Within HSE06 with r²SCAN's spin-orbit shift, a bilayer with ZnPS<sub>3</sub> on top of ZrS<sub>2</sub> is found to have a theoretical E<sub>g</sub>(ZrS<sub>2</sub>) of 1.98 eV and a theoretical E<sub>g</sub>(ZnPS<sub>3</sub>) of 3.43 eV.
Within HSE06 with r²SCAN's spin-orbit shift, a bilayer with WSeTe on top of Mo<sub>0.5</sub>W<sub>0.5</sub>Te<sub>2</sub> is found to have a theoretical E<sub>g</sub>(Mo<sub>0.5</sub>W<sub>0.5</sub>Te<sub>2</sub>) of 1.286 eV and a theoretical E<sub>g</sub>(WSeTe) of 1.493 eV.
Within HSE06 with r²SCAN's spin-orbit shift, MoTeS on WS2 is found to have a theoretical E<sub>g</sub>(WS<sub>2</sub>) of 2.04 eV and a theoretical E<sub>g</sub>(MoTeS) of 1.49 eV.